- KNaOsO4 [I-4]: r²SCAN shifted to the HSE06 gap direct absorption edge (α = 1 μm⁻¹) 2.78 eV, calculated optical absorption onset relative to E_g 0.23 eV, direct absorption edge (α = 10 μm⁻¹) 3.10 eV, α_dir(589 nm) 0.00 per μm, ideal PCE at 0.5 μm absorber thickness (direct transitions only) 5.7 %
- CrPO4 [Imma]: r²SCAN+U shifted to the HSE06 gap direct absorption edge (α = 1 μm⁻¹) 4.51 eV, calculated optical absorption onset relative to E_g 0.05 eV, direct absorption edge (α = 10 μm⁻¹) 5.51 eV, α_dir(589 nm) 0.00 per μm, ideal PCE at 0.5 μm absorber thickness (direct transitions only) 0.0 %
- BaBeS2 [Ama2, No. 40]: r²SCAN shifted to the HSE06 gap direct absorption edge (α = 1 μm⁻¹) 4.04 eV, calculated optical absorption onset relative to E_g 0.26 eV, direct absorption edge (α = 10 μm⁻¹) 4.26 eV, α_dir(589 nm) 0.00 per μm, ideal PCE at 0.5 μm absorber thickness (direct transitions only) 0.0 %
- Na2O5Os [Cc, No. 9]: r²SCAN shifted to the HSE06 gap direct absorption edge (α = 1 μm⁻¹) 3.07 eV, calculated optical absorption onset relative to E_g 0.19 eV, direct absorption edge (α = 10 μm⁻¹) 3.81 eV, α_dir(589 nm) 0.00 per μm, ideal PCE at 0.5 μm absorber thickness (direct transitions only) 3.2 %
- BiP2S7Tl2 [C2/c, No. 15]: r²SCAN+rVV10 shifted to the HSE06 gap direct absorption edge (α = 1 μm⁻¹) 2.96 eV, calculated optical absorption onset relative to E_g 0.18 eV, direct absorption edge (α = 10 μm⁻¹) 3.19 eV, α_dir(589 nm) 0.00 per μm, ideal PCE at 0.5 μm absorber thickness (direct transitions only) 4.8 %
- BaO8P2Sr2 [R-3m, No. 166]: r²SCAN shifted to the HSE06 gap direct absorption edge (α = 1 μm⁻¹) 7.84 eV, calculated optical absorption onset relative to E_g 0.47 eV, direct absorption edge (α = 10 μm⁻¹) 8.01 eV, α_dir(589 nm) 0.00 per μm, ideal PCE at 0.5 μm absorber thickness (direct transitions only) 0.0 %
- CuF6PdZn [P-31c, No. 163]: r²SCAN shifted to the HSE06 gap direct absorption edge (α = 1 μm⁻¹) 3.79 eV, calculated optical absorption onset relative to E_g 0.58 eV, direct absorption edge (α = 10 μm⁻¹) 4.68 eV, α_dir(589 nm) 0.00 per μm, ideal PCE at 0.5 μm absorber thickness (direct transitions only) 0.3 %
- CdCl9Mg2Rb3 [P-3m1, No. 164]: r²SCAN+rVV10 shifted to the HSE06 gap direct absorption edge (α = 1 μm⁻¹) 5.22 eV, calculated optical absorption onset relative to E_g 0.43 eV, direct absorption edge (α = 10 μm⁻¹) 6.39 eV, α_dir(589 nm) 0.00 per μm, ideal PCE at 0.5 μm absorber thickness (direct transitions only) 0.0 %
- Cr2O8RbSc [P-3m1, No. 164]: r²SCAN shifted to the HSE06 gap direct absorption edge (α = 1 μm⁻¹) 3.93 eV, calculated optical absorption onset relative to E_g 0.22 eV, direct absorption edge (α = 10 μm⁻¹) 4.02 eV, α_dir(589 nm) 0.00 per μm, ideal PCE at 0.5 μm absorber thickness (direct transitions only) 0.1 %
- ClCsLi2Te [I4mm, No. 107]: r²SCAN+rVV10 shifted to the HSE06 gap direct absorption edge (α = 1 μm⁻¹) 3.67 eV, calculated optical absorption onset relative to E_g 0.20 eV, direct absorption edge (α = 10 μm⁻¹) 4.31 eV, α_dir(589 nm) 0.00 per μm, ideal PCE at 0.5 μm absorber thickness (direct transitions only) 0.7 %
- Ca6S5Se [C2/m, No. 12]: r²SCAN shifted to the HSE06 gap direct absorption edge (α = 1 μm⁻¹) 4.06 eV, calculated optical absorption onset relative to E_g 0.75 eV, direct absorption edge (α = 10 μm⁻¹) 4.29 eV, α_dir(589 nm) 0.00 per μm, ideal PCE at 0.5 μm absorber thickness (direct transitions only) 0.0 %
- CaZrO3 (calcium zirconate) [R-3, No. 148]: r²SCAN shifted to the HSE06 gap direct absorption edge (α = 1 μm⁻¹) 6.56 eV, calculated optical absorption onset relative to E_g 0.03 eV, direct absorption edge (α = 10 μm⁻¹) 6.66 eV, α_dir(589 nm) 0.00 per μm, ideal PCE at 0.5 μm absorber thickness (direct transitions only) 0.0 %
- CsS3SnTl [P-1, No. 2]: r²SCAN+rVV10 shifted to the HSE06 gap direct absorption edge (α = 1 μm⁻¹) 3.03 eV, calculated optical absorption onset relative to E_g 0.33 eV, direct absorption edge (α = 10 μm⁻¹) 3.24 eV, α_dir(589 nm) 0.00 per μm, ideal PCE at 0.5 μm absorber thickness (direct transitions only) 3.7 %
- BiLiMg2Na2O6 [C2/m, No. 12]: r²SCAN shifted to the HSE06 gap direct absorption edge (α = 1 μm⁻¹) 3.87 eV, calculated optical absorption onset relative to E_g 0.21 eV, direct absorption edge (α = 10 μm⁻¹) 4.12 eV, α_dir(589 nm) 0.00 per μm, ideal PCE at 0.5 μm absorber thickness (direct transitions only) 0.1 %
- Gd3O6Sc [R-3, No. 148]: r²SCAN shifted to the HSE06 gap direct absorption edge (α = 1 μm⁻¹) 5.99 eV, calculated optical absorption onset relative to E_g 0.12 eV, direct absorption edge (α = 10 μm⁻¹) 6.27 eV, α_dir(589 nm) 0.00 per μm, ideal PCE at 0.5 μm absorber thickness (direct transitions only) 0.0 %
- EuO7Rb3Si2 [P63/mmc, No. 194]: r²SCAN shifted to the HSE06 gap direct absorption edge (α = 1 μm⁻¹) 3.26 eV, calculated optical absorption onset relative to E_g 0.01 eV, direct absorption edge (α = 10 μm⁻¹) 8.39 eV, α_dir(589 nm) 0.00 per μm, ideal PCE at 0.5 μm absorber thickness (direct transitions only) 2.3 %
- CdGe2O5 [P-1, No. 2]: r²SCAN shifted to the HSE06 gap direct absorption edge (α = 1 μm⁻¹) 4.08 eV, calculated optical absorption onset relative to E_g 0.47 eV, direct absorption edge (α = 10 μm⁻¹) 5.29 eV, α_dir(589 nm) 0.00 per μm, ideal PCE at 0.5 μm absorber thickness (direct transitions only) 0.0 %
- ClNaO3U [P21/m, No. 11]: r²SCAN+rVV10 shifted to the HSE06 gap direct absorption edge (α = 1 μm⁻¹) 3.89 eV, calculated optical absorption onset relative to E_g 0.11 eV, direct absorption edge (α = 10 μm⁻¹) 4.11 eV, α_dir(589 nm) 0.00 per μm, ideal PCE at 0.5 μm absorber thickness (direct transitions only) 0.1 %
- C8H16F4O2Te [P-1]: r²SCAN+rVV10 shifted to the HSE06 gap direct absorption edge (α = 1 μm⁻¹) 5.92 eV, calculated optical absorption onset relative to E_g 0.10 eV, direct absorption edge (α = 10 μm⁻¹) 5.97 eV, α_dir(589 nm) 0.00 per μm, ideal PCE at 0.5 μm absorber thickness (direct transitions only) 0.0 %
- Ruddlesden-Popper Al2Gd2O7Sr: r²SCAN shifted to the HSE06 gap direct absorption edge (α = 1 μm⁻¹) 5.74 eV, calculated optical absorption onset relative to E_g 0.50 eV, direct absorption edge (α = 10 μm⁻¹) 6.05 eV, α_dir(589 nm) 0.00 per μm, ideal PCE at 0.5 μm absorber thickness (direct transitions only) 0.0 %
- Br6Li2SnV [R3, No. 146]: r²SCAN+U+rVV10 shifted to the HSE06 gap direct absorption edge (α = 1 μm⁻¹) 3.63 eV, calculated optical absorption onset relative to E_g 0.11 eV, direct absorption edge (α = 10 μm⁻¹) 3.79 eV, α_dir(589 nm) 0.00 per μm, ideal PCE at 0.5 μm absorber thickness (direct transitions only) 0.8 %
- H2HfO6P2 [P-3m1, No. 164]: r²SCAN+rVV10 shifted to the HSE06 gap direct absorption edge (α = 1 μm⁻¹) 7.32 eV, calculated optical absorption onset relative to E_g 0.62 eV, direct absorption edge (α = 10 μm⁻¹) 7.59 eV, α_dir(589 nm) 0.00 per μm, ideal PCE at 0.5 μm absorber thickness (direct transitions only) 0.0 %
- C6H14O6 [P21, No. 4]: r²SCAN+rVV10 shifted to the HSE06 gap direct absorption edge (α = 1 μm⁻¹) 7.31 eV, calculated optical absorption onset relative to E_g 0.19 eV, direct absorption edge (α = 10 μm⁻¹) 8.60 eV, α_dir(589 nm) 0.00 per μm, ideal PCE at 0.5 μm absorber thickness (direct transitions only) 0.0 %
- Zn2VO3(PO4) [Cm]: r²SCAN shifted to the HSE06 gap direct absorption edge (α = 1 μm⁻¹) 4.08 eV, calculated optical absorption onset relative to E_g 0.16 eV, direct absorption edge (α = 10 μm⁻¹) 4.28 eV, α_dir(589 nm) 0.00 per μm, ideal PCE at 0.5 μm absorber thickness (direct transitions only) 0.0 %